First-principles data

crystal  symmetry  system  functional  remark  result
SrTlO6Br  P312  -  optB88-vdW  -  lowest Γ-point phonon frequency excluding acoustic modes (imaginary reported as negative) -33.78 1/cm
gallium(II) telluride  R-3m, no. 166  -  r2SCAN+rVV10  -  stiffness coefficient c11 77.7 GPa; stiffness coefficient c12 20.6 GPa; stiffness coefficient c13 9.2 GPa; stiffness coefficient c33 30.8 GPa; stiffness coefficient c44 10.1 GPa; stiffness coefficient c14 0.5 GPa
yttrium sesquiselenide  Pnma, no. 62  -  HSE  -  computed direct band gap 1.05 eV; computed energy gap including spin-orbit interaction 0.98 eV
ZrLa₂N₂S₂  I4/mmm, no. 139  -  HSE  -  computed band gap 1.6 eV
Si₂Te₃S  Cm, no. 8  -  HSE  -  computed band gap 1.4 eV
In₂LiS₃Br  R-3m, no. 166  -  r²SCAN  -  EFG tensor eigenvalue Vzz for Li 0.155 ×10²¹ V/m²; EFG asymmetry parameter η at the Li site 0.00; Li quadrupolar coupling magnitude 0.150 MHz; maximum lithium nuclear quadrupole resonance (NQR) frequency 0.075 MHz; EFG tensor eigenvalue Vzz for S -4.63 ×10²¹ V/m²; EFG asymmetry parameter η at the S site 0.13
Nd₂MoO₁₀Se₂  P-1, no. 2  -  r²SCAN  -  heat capacity per unit mass at constant volume and 298 K 0.407 J/(g K)
Cu2O(SeO3)  P21/c  at 300 K  r²SCAN  -  frequency below which phonons contribute 50% of κL 43 1/cm; frequency below which phonons contribute 90% of κL 157 1/cm
TiMn₂Sr₃O₉  P-3m1, no. 164  at 600 K  r2SCAN+U  -  phononic part of the thermal conductivity for heat flow along the crystallographic a axis 4.3 W/(m·K); lattice thermal conductivity along the b axis 4.3 W/(m·K); κL,c 4.1 W/(m·K)
Ba2BiAlO6  Fm-3m  -  r²SCAN  -  avg. Bader charge (Ba) 1.58 e; avg. Bader charge (Bi) 2.59 e; avg. Bader charge (Al) 2.59 e; avg. Bader charge (O) -1.39 e
monoclinic AlGaO₃  -  -  r²SCAN  -  net magnetization 0.0 μB/atom
chalcopyrite MgSnAs2  I-42d  -  r2SCAN+rVV10  -  r2SCAN-BTE κl ∥ a at room temperature 12.81 W/(m·K); phonon thermal conductivity along b at room temperature from r²SCAN Boltzmann transport calculations 12.81 W/(m·K); lattice thermal conductivity along [001] at room temperature obtained by solving the BTE with r2SCAN force constants 13.36 W/(m·K); phonon mean free path at which the normalized cumulative κL reaches 0.5 (BTE with r2SCAN, T = 300 K) 271.6 nm; isotopically pure average lattice thermal conductivity at room temperature (r2SCAN, BTE) 13.25 W/(m·K); r2SCAN BTE 4ph share of heat-carrying phonon scattering at room temperature 11.0 %
RuB2  R-3m  spin-orbit: if heavy  isotropic Eliashberg theory in r2SCAN  -  r2SCAN superconducting transition temperature from isotropic Eliashberg theory including any spin-orbit correction 17.3 K
Pm-3m TiRu(111) on R-3m Bi2Se3(0001)  -  -  r2SCAN+rVV10  -  smallest cross-interface atomic separation 2.60 angstrom; dipole-induced potential shift at the interface -0.300 eV
SbO₂F  Cc, no. 9  S-on-F substitution, in equilibrium with the phases into which the crystal would decompose  r2SCAN with HSE06 band edges  further charges may be stable  defect formation energy at the valence band maximum (q = +2) 2.69 eV; defect formation energy at the valence band maximum (q = +1) 3.99 eV; defect formation energy at the valence band maximum (q = 0) 6.65 eV; defect formation energy at the valence band maximum (q = -1) 9.59 eV
AcAgO2  P63/mmc  -  r²SCAN  -  first-order pressure coefficient of the electronic gap 25.3 meV/GPa; computed ∂Eg/∂(ln V) -2.28 eV; computed V(∂Eg^dir/∂V) -3.77 eV; modulus of hydrostatic compression 90.1 GPa